Task: estimate the r2SCAN meta-GGA result for LiScMgPt (P4/nmm).
Answer: conventional cell volume 138.6 Å³ and number of formula units Z 2

Task: estimate the PET-MAD-S 1.6 (machine-learned potential) result for Rb2TlAuH6 (Fm-3m).
Answer: conventional cell volume 601.3 Å³ and number of atoms in the cell 40

Q: What does r2SCAN meta-GGA give for Mg3WO6 (R-3)?
A: The conventional cell volume (hexagonal axes, Z = 6) is 653.4 Å³ and the volume per atom is 10.89 Å³.

Task: estimate the r2SCAN meta-GGA result for alpha-LiGaO2.
Answer: conventional cell volume (hexagonal axes) 105.5 Å³, number of atoms in the cell 12 and volume per atom 8.790 Å³